Q: What does r2SCAN+U give for NaCu$_{3}$Ru$_{4}$O$_{12}$ (Im$\bar{3}$, No. 204)?
A: The unscreened Drude plasma frequency ħω_p is 2.72 eV, the lowest plasmon frequency is 1.21 eV, the width Δ(ħω) of the transparency band above the plasmon is 0.00 eV, the solar absorptance of an opaque sample is 65 %, the VLT (10 nm film) is 54 % and the interband ε$_{2}$ averaged over 800–2500 nm is 5.4.

Q: What does r²SCAN give for Ca2AuIn7 (P-4m2)?
A: The unscreened Drude plasma frequency ħω_p is 4.49 eV, the smallest principal value of unscreened ħω_p is 2.31 eV, the lowest plasmon frequency is 11.17 eV, the plasmonic figure of merit −ε′/ε″ at 633 nm is 0.16, the solar absorptance of an opaque sample is 35 % and the VLT (10 nm film) is 15 %.

Q: What does r2SCAN+rVV10 give for BaPdAl (P4/nmm, No. 129)?
A: The unscreened Drude plasma frequency ħω_p is 4.32 eV, the smallest principal value of unscreened ħω_p is 1.81 eV, the lowest plasmon frequency is 7.11 eV, the plasmonic figure of merit −ε′/ε″ at 633 nm is 0.75, the solar absorptance of an opaque sample is 34 % and the VLT (10 nm film) is 38 %.

Task: estimate the r2SCAN+U result for NiPtO$_{4}$ (I4$_{1}$md, No. 109).
Answer: unscreened Drude plasma frequency ħω_p 2.10 eV, smallest principal value of unscreened ħω_p 1.58 eV, lowest plasmon frequency 8.88 eV, solar absorptance of an opaque sample 62 %, VLT (10 nm film) 65 % and hyperbolic window width 0.00 eV

Task: estimate the r²SCAN result for BaSrIn (Pnma).
Answer: unscreened Drude plasma frequency ħω_p 1.66 eV, smallest principal value of unscreened ħω_p 1.41 eV, lowest plasmon frequency 9.20 eV, plasmonic figure of merit −ε′/ε″ at 633 nm 0.42, solar absorptance of an opaque sample 48 % and VLT (10 nm film) 41 %

Task: estimate the r²SCAN result for ScCu$_{4}$Al (F$\bar{4}$3m, No. 216).
Answer: unscreened Drude plasma frequency ħω_p 1.86 eV, lowest plasmon frequency 14.13 eV, interband absorption edge 0.45 eV, plasmonic figure of merit −ε′/ε″ at 633 nm 0.85, solar absorptance of an opaque sample 31 % and VLT (10 nm film) 20 %

Q: What does r²SCAN give for YRh$_{2}$Zn$_{2}$ (P4/mbm, No. 127)?
A: The unscreened Drude plasma frequency ħω_p is 4.00 eV, the smallest principal value of unscreened ħω_p is 2.96 eV, the lowest plasmon frequency is 9.81 eV, the solar absorptance of an opaque sample is 45 %, the VLT (10 nm film) is 23 % and the hyperbolic window width is 0.00 eV.

Q: What does r²SCAN give for CaAg$_{2}$Ga$_{2}$ (I4/mmm, No. 139)?
A: The unscreened Drude plasma frequency ħω_p is 6.49 eV, the smallest principal value of unscreened ħω_p is 6.10 eV, the lowest plasmon frequency is 11.35 eV, the plasmonic figure of merit −ε′/ε″ at 633 nm is 0.88, the solar absorptance of an opaque sample is 28 % and the VLT (10 nm film) is 38 %.

Q: What does r²SCAN give for Sr2AuGa7 (P4mm)?
A: The unscreened Drude plasma frequency ħω_p is 4.87 eV, the smallest principal value of unscreened ħω_p is 3.41 eV, the lowest plasmon frequency is 13.27 eV, the plasmonic figure of merit −ε′/ε″ at 633 nm is 0.13, the solar absorptance of an opaque sample is 37 % and the VLT (10 nm film) is 20 %.

Q: What does r²SCAN give for Zr2NiSn (P21/m)?
A: The unscreened Drude plasma frequency ħω_p is 3.44 eV, the smallest principal value of unscreened ħω_p is 2.67 eV, the lowest plasmon frequency is 15.71 eV, the solar absorptance of an opaque sample is 47 %, the VLT (10 nm film) is 32 % and the hyperbolic window width is 0.00 eV.

Task: estimate the r²SCAN result for Y3Mg3PdSi2 (P-62m).
Answer: unscreened Drude plasma frequency ħω_p 2.49 eV, smallest principal value of unscreened ħω_p 1.76 eV, lowest plasmon frequency 13.51 eV, solar absorptance of an opaque sample 49 %, VLT (10 nm film) 24 % and hyperbolic window width 0.00 eV

Task: estimate the r²SCAN result for NiPd$_{4}$Pt$_{2}$ (Cmmm, No. 65).
Answer: unscreened Drude plasma frequency ħω_p 6.03 eV, smallest principal value of unscreened ħω_p 4.45 eV, plasmonic figure of merit −ε′/ε″ at 633 nm 1.0, solar absorptance of an opaque sample 23 %, VLT (10 nm film) 21 % and hyperbolic window width 0.00 eV

Task: estimate the r²SCAN result for Hf$_{6}$PdCu (I4/mmm, No. 139).
Answer: unscreened Drude plasma frequency ħω_p 3.10 eV, smallest principal value of unscreened ħω_p 2.88 eV, lowest plasmon frequency 15.64 eV, plasmonic figure of merit −ε′/ε″ at 633 nm 0.26, solar absorptance of an opaque sample 38 % and VLT (10 nm film) 21 %

Q: What does r²SCAN give for Sc3Rh2Si3 (Cmcm)?
A: The unscreened Drude plasma frequency ħω_p is 2.37 eV, the smallest principal value of unscreened ħω_p is 1.84 eV, the lowest plasmon frequency is 17.52 eV, the solar absorptance of an opaque sample is 49 %, the VLT (10 nm film) is 30 % and the hyperbolic window width is 0.00 eV.

Task: estimate the r²SCAN result for WPd$_{4}$Ag (Pmmm, No. 47).
Answer: unscreened Drude plasma frequency ħω_p 5.28 eV, smallest principal value of unscreened ħω_p 4.03 eV, lowest plasmon frequency 9.03 eV, plasmonic figure of merit −ε′/ε″ at 633 nm 0.17, solar absorptance of an opaque sample 34 % and VLT (10 nm film) 15 %

Task: estimate the r²SCAN result for Sc3Ir3Ge2Si (P-62m).
Answer: unscreened Drude plasma frequency ħω_p 4.36 eV, smallest principal value of unscreened ħω_p 1.64 eV, lowest plasmon frequency 19.73 eV, solar absorptance of an opaque sample 46 %, VLT (10 nm film) 34 % and hyperbolic window width 0.48 eV

Task: estimate the r²SCAN result for Mg$_{5}$HfIn$_{6}$ (Immm, No. 71).
Answer: unscreened Drude plasma frequency ħω_p 5.37 eV, smallest principal value of unscreened ħω_p 4.89 eV, lowest plasmon frequency 12.01 eV, plasmonic figure of merit −ε′/ε″ at 633 nm 0.56, solar absorptance of an opaque sample 27 % and VLT (10 nm film) 15 %

Q: What does r²SCAN give for Nb$_{2}$Pd$_{9}$Cu (P4/mmm, No. 123)?
A: The unscreened Drude plasma frequency ħω_p is 2.94 eV, the smallest principal value of unscreened ħω_p is 2.10 eV, the lowest plasmon frequency is 8.85 eV, the plasmonic figure of merit −ε′/ε″ at 633 nm is 0.03, the solar absorptance of an opaque sample is 37 % and the VLT (10 nm film) is 12 %.

Task: estimate the r²SCAN result for SrY$_{4}$In$_{5}$ (P4/mmm, No. 123).
Answer: unscreened Drude plasma frequency ħω_p 3.56 eV, smallest principal value of unscreened ħω_p 2.69 eV, lowest plasmon frequency 12.07 eV, plasmonic figure of merit −ε′/ε″ at 633 nm 0.20, solar absorptance of an opaque sample 40 % and VLT (10 nm film) 21 %

Q: What does r2SCAN+rVV10 give for gallium bismuthide (Cmcm, No. 63)?
A: The unscreened Drude plasma frequency ħω_p is 9.54 eV, the smallest principal value of unscreened ħω_p is 8.67 eV, the lowest plasmon frequency is 14.00 eV, the plasmonic figure of merit −ε′/ε″ at 633 nm is 1.9, the solar absorptance of an opaque sample is 13 % and the VLT (10 nm film) is 16 %.

Task: estimate the r²SCAN result for Sr4Sn5Ge2 (P2/m).
Answer: unscreened Drude plasma frequency ħω_p 3.24 eV, smallest principal value of unscreened ħω_p 3.02 eV, lowest plasmon frequency 11.90 eV, plasmonic figure of merit −ε′/ε″ at 633 nm 0.15, solar absorptance of an opaque sample 46 % and VLT (10 nm film) 30 %

Task: estimate the r²SCAN result for Sr$_{2}$Ag$_{3}$ZnSn$_{4}$ (P$\bar{4}$m2, No. 115).
Answer: unscreened Drude plasma frequency ħω_p 4.73 eV, smallest principal value of unscreened ħω_p 3.43 eV, lowest plasmon frequency 11.75 eV, solar absorptance of an opaque sample 41 %, VLT (10 nm film) 30 % and hyperbolic window width 0.00 eV

Task: estimate the r²SCAN result for Ca$_{2}$Mg$_{3}$Ir$_{2}$Ga (Cm, No. 8).
Answer: unscreened Drude plasma frequency ħω_p 3.54 eV, smallest principal value of unscreened ħω_p 2.78 eV, lowest plasmon frequency 12.24 eV, plasmonic figure of merit −ε′/ε″ at 633 nm 0.33, solar absorptance of an opaque sample 39 % and VLT (10 nm film) 30 %

Q: What does r²SCAN give for Pd$_{7}$In$_{5}$ (C2/m, No. 12)?
A: The unscreened Drude plasma frequency ħω_p is 6.00 eV, the smallest principal value of unscreened ħω_p is 5.12 eV, the lowest plasmon frequency is 11.00 eV, the plasmonic figure of merit −ε′/ε″ at 633 nm is 0.80, the solar absorptance of an opaque sample is 32 % and the VLT (10 nm film) is 39 %.

Task: estimate the r²SCAN result for HfZr$_{2}$Sn$_{4}$Sb$_{2}$ (C2, No. 5).
Answer: unscreened Drude plasma frequency ħω_p 3.87 eV, smallest principal value of unscreened ħω_p 3.80 eV, lowest plasmon frequency 15.93 eV, solar absorptance of an opaque sample 39 %, VLT (10 nm film) 14 % and hyperbolic window width 0.00 eV

Q: What does r²SCAN give for Pd$_{7}$AgTe$_{2}$ (I4/mmm, No. 139)?
A: The unscreened Drude plasma frequency ħω_p is 4.23 eV, the smallest principal value of unscreened ħω_p is 3.75 eV, the plasmonic figure of merit −ε′/ε″ at 633 nm is 0.20, the solar absorptance of an opaque sample is 37 %, the VLT (10 nm film) is 23 % and the hyperbolic window width is 0.00 eV.

Task: estimate the r²SCAN result for CaCuAgSi$_{2}$ (I$\bar{4}$m2, No. 119).
Answer: unscreened Drude plasma frequency ħω_p 5.58 eV, smallest principal value of unscreened ħω_p 5.28 eV, lowest plasmon frequency 14.06 eV, solar absorptance of an opaque sample 45 %, VLT (10 nm film) 44 % and hyperbolic window width 0.00 eV

Task: estimate the r²SCAN result for ordered LaCu$_{2}$As$_{0.5}$P$_{1.5}$ (P$\bar{4}$m2, No. 115).
Answer: unscreened Drude plasma frequency ħω_p 4.36 eV, smallest principal value of unscreened ħω_p 1.12 eV, lowest plasmon frequency 15.55 eV, solar absorptance of an opaque sample 48 %, VLT (10 nm film) 23 % and hyperbolic window width 0.59 eV

Task: estimate the r²SCAN result for Cu$_{7}$Ag (C2/m, No. 12).
Answer: unscreened Drude plasma frequency ħω_p 8.63 eV, smallest principal value of unscreened ħω_p 8.40 eV, plasmonic figure of merit −ε′/ε″ at 633 nm 1.4, solar absorptance of an opaque sample 18 %, VLT (10 nm film) 41 % and interband ε$_{2}$ averaged over 800–2500 nm 1.8

Task: estimate the r²SCAN result for Ca$_{4}$In$_{5}$Ga$_{2}$ (P2/m, No. 10).
Answer: unscreened Drude plasma frequency ħω_p 4.94 eV, smallest principal value of unscreened ħω_p 3.54 eV, lowest plasmon frequency 11.77 eV, plasmonic figure of merit −ε′/ε″ at 633 nm 0.74, solar absorptance of an opaque sample 28 % and VLT (10 nm film) 28 %

Task: estimate the r²SCAN result for Co$_{3}$Zn$_{5}$ (Cmmm, No. 65).
Answer: unscreened Drude plasma frequency ħω_p 6.25 eV, smallest principal value of unscreened ħω_p 6.08 eV, lowest plasmon frequency 14.15 eV, solar absorptance of an opaque sample 39 %, VLT (10 nm film) 30 % and hyperbolic window width 0.00 eV

Task: estimate the r²SCAN result for ScBe$_{13}$ (Fm$\bar{3}$c, No. 226).
Answer: unscreened Drude plasma frequency ħω_p 4.17 eV, lowest plasmon frequency 18.10 eV, solar absorptance of an opaque sample 46 %, VLT (10 nm film) 25 % and interband ε$_{2}$ averaged over 800–2500 nm 17